Calculated properties

compound	space group	functional	result
CdPb4S5	No. 71	DFT (PBEsol)	cell volume V (Z = 2) 490.1 Å³; volume per atom 24.50 Å³
Au3In2Sb	No. 63	DFT (PBEsol)	unit cell volume 534.3 Å³; number of atoms in the cell 24
K9O2Br3F	P-3m1	r2SCAN+rVV10	unit cell volume (Z = 1) 428.2 Å³; volume per atom 28.55 Å³
N2ScY	No. 123	DFT (PBE)	unit cell volume (Z = 1) 52.89 Å³
GaKRaTe5	No. 140	r2SCAN+rVV10	volume of the conventional unit cell 1125 Å³; number of formula units Z 4
Pd4Si4TiV3	No. 6	DFT (PBEsol)	unit cell volume (Z = 1) 166.1 Å³
BaMg4Si2	No. 136	r2SCAN meta-GGA	volume of the unit cell (Z = 2) 332.6 Å³
Nb2O8Pb3	No. 5	PBE+U	volume of the conventional unit cell 440.9 Å³; number of atoms in the cell 26
Pd5Pt	No. 189	EAM (force field)	cell volume (6 atoms) 88.50 Å³
AsGaInP	No. 156	optB88-vdW	unit cell volume 101.8 Å³; number of formula units Z 1; volume per atom 25.45 Å³
CNNb2	No. 166	DFT (PBE)	unit-cell volume (hexagonal axes) 133.6 Å³; number of formula units Z 3
CuScSe2	No. 156	DFT (PBE)	unit cell volume 85.16 Å³; number of atoms in the cell 4